* rhombohedral AgBiTe2 [No. 166], CB electrons: r²SCAN + spin-orbit coupling (remark: The undoped crystal's own electrons and holes change the coefficient by 10 μV/K or more up to 10²⁰ per cm³ at 300 K, up to 10²⁰ at 600 K and up to 10²⁰ at 900 K, and the second set's often at heavier doping and lower temperature too. Those values, of which some even have their sign reversed, hang on the overlap, and on giving electrons and holes the same relaxation time. r2SCAN can close a real gap. HSE06 gives these bands a gap of 0.15 eV) S (900 K, doping 1e+18 cm⁻³) 17 uV/K, S (900 K, doping 1e+19 cm⁻³) 12 uV/K, S (900 K, doping 1e+20 cm⁻³) -29 uV/K, S (900 K, doping 1e+21 cm⁻³) -96 uV/K